Computed values

[DFT (r2SCAN)] Ag3GeP7 in P21/m: 46 component of the elastic stiffness tensor in Voigt notation = -11.1 GPa
[DFT (r2SCAN)] TaPtGa in F-43m: 11 component of the elastic stiffness tensor in Voigt notation = 264 GPa, 12 component of the elastic stiffness tensor in Voigt notation = 159 GPa, 44 component of the elastic stiffness tensor in Voigt notation = 103 GPa
[r²SCAN+rVV10] C26H14F4I2N6 in P-1: 44 component of the elastic stiffness tensor in Voigt notation = 8.3 GPa, 55 component of the elastic stiffness tensor in Voigt notation = 10.0 GPa, 66 component of the elastic stiffness tensor in Voigt notation = 6.5 GPa, 14 component of the elastic stiffness tensor in Voigt notation = 2.0 GPa, 15 component of the elastic stiffness tensor in Voigt notation = -9.2 GPa, 16 component of the elastic stiffness tensor in Voigt notation = -3.6 GPa
[r²SCAN+U] MnIn(BO3)2 in P-1: 45 component of the elastic stiffness tensor in Voigt notation = -1.4 GPa, 46 component of the elastic stiffness tensor in Voigt notation = 3.2 GPa, 56 component of the elastic stiffness tensor in Voigt notation = -23.6 GPa
[DFT (r2SCAN)] LaY3O6 in C2: 11 component of the elastic stiffness tensor in Voigt notation = 217 GPa, 12 component of the elastic stiffness tensor in Voigt notation = 106 GPa, 13 component of the elastic stiffness tensor in Voigt notation = 91.0 GPa, 22 component of the elastic stiffness tensor in Voigt notation = 203 GPa, 23 component of the elastic stiffness tensor in Voigt notation = 107 GPa, 33 component of the elastic stiffness tensor in Voigt notation = 218 GPa
[DFT (r2SCAN)] Sc3AsSe2 in Immm: 11 component of the elastic stiffness tensor in Voigt notation = 151 GPa, 12 component of the elastic stiffness tensor in Voigt notation = 32.3 GPa, 13 component of the elastic stiffness tensor in Voigt notation = 72.2 GPa, 22 component of the elastic stiffness tensor in Voigt notation = 212 GPa, 23 component of the elastic stiffness tensor in Voigt notation = 34.2 GPa, 33 component of the elastic stiffness tensor in Voigt notation = 144 GPa
[DFT (r2SCAN)] GaNbO4 (gallium niobate) in Pnc2: 44 component of the elastic stiffness tensor in Voigt notation = 56.3 GPa, 55 component of the elastic stiffness tensor in Voigt notation = 52.3 GPa, 66 component of the elastic stiffness tensor in Voigt notation = 98.8 GPa
[DFT (r2SCAN)] Sc2HfRh3Si3 (scandium hafnium rhodium silicide) in Amm2: 11 component of the elastic stiffness tensor in Voigt notation = 253 GPa, 12 component of the elastic stiffness tensor in Voigt notation = 130 GPa, 13 component of the elastic stiffness tensor in Voigt notation = 143 GPa, 22 component of the elastic stiffness tensor in Voigt notation = 303 GPa, 23 component of the elastic stiffness tensor in Voigt notation = 100 GPa, 33 component of the elastic stiffness tensor in Voigt notation = 291 GPa
[r²SCAN+rVV10] Ba2ZnPN in P21/m: 11 component of the elastic stiffness tensor in Voigt notation = 76.8 GPa, 12 component of the elastic stiffness tensor in Voigt notation = 28.8 GPa, 13 component of the elastic stiffness tensor in Voigt notation = 36.7 GPa, 22 component of the elastic stiffness tensor in Voigt notation = 113 GPa, 23 component of the elastic stiffness tensor in Voigt notation = 27.5 GPa, 33 component of the elastic stiffness tensor in Voigt notation = 81.9 GPa
[DFT (r2SCAN)] HfPtZn2 in Cmcm: 11 component of the elastic stiffness tensor in Voigt notation = 258 GPa, 12 component of the elastic stiffness tensor in Voigt notation = 120 GPa, 13 component of the elastic stiffness tensor in Voigt notation = 101 GPa, 22 component of the elastic stiffness tensor in Voigt notation = 149 GPa, 23 component of the elastic stiffness tensor in Voigt notation = 124 GPa, 33 component of the elastic stiffness tensor in Voigt notation = 231 GPa
[DFT (r2SCAN)] SrMgAuGe2 (strontium magnesium gold germanide) in I-4m2: 11 component of the elastic stiffness tensor in Voigt notation = 121 GPa, 12 component of the elastic stiffness tensor in Voigt notation = 31.4 GPa, 13 component of the elastic stiffness tensor in Voigt notation = 42.1 GPa, 33 component of the elastic stiffness tensor in Voigt notation = 123 GPa, 44 component of the elastic stiffness tensor in Voigt notation = 45.3 GPa, 66 component of the elastic stiffness tensor in Voigt notation = 30.0 GPa
[DFT (r2SCAN)] TiTa2Si in Cmcm: 11 component of the elastic stiffness tensor in Voigt notation = 246 GPa, 12 component of the elastic stiffness tensor in Voigt notation = 101 GPa, 13 component of the elastic stiffness tensor in Voigt notation = 143 GPa, 22 component of the elastic stiffness tensor in Voigt notation = 325 GPa, 23 component of the elastic stiffness tensor in Voigt notation = 132 GPa, 33 component of the elastic stiffness tensor in Voigt notation = 311 GPa
[DFT (r2SCAN)] Zr3SbN in Cmcm: 11 component of the elastic stiffness tensor in Voigt notation = 224 GPa, 12 component of the elastic stiffness tensor in Voigt notation = 107 GPa, 13 component of the elastic stiffness tensor in Voigt notation = 121 GPa, 22 component of the elastic stiffness tensor in Voigt notation = 179 GPa, 23 component of the elastic stiffness tensor in Voigt notation = 123 GPa, 33 component of the elastic stiffness tensor in Voigt notation = 276 GPa
[DFT (r2SCAN)] Y2RhSn2 in C2/m: 46 component of the elastic stiffness tensor in Voigt notation = 2.5 GPa
[DFT (r2SCAN)] Sr2BiCuO6 (strontium bismuth copper oxide) in C2/m: 44 component of the elastic stiffness tensor in Voigt notation = 72.4 GPa, 55 component of the elastic stiffness tensor in Voigt notation = 6.3 GPa, 66 component of the elastic stiffness tensor in Voigt notation = 23.8 GPa, 15 component of the elastic stiffness tensor in Voigt notation = -13.7 GPa, 25 component of the elastic stiffness tensor in Voigt notation = -1.6 GPa, 35 component of the elastic stiffness tensor in Voigt notation = 10.2 GPa
[DFT (r2SCAN)] intermetallic Ti6Pt5Ga in C2/m: 46 component of the elastic stiffness tensor in Voigt notation = 29.4 GPa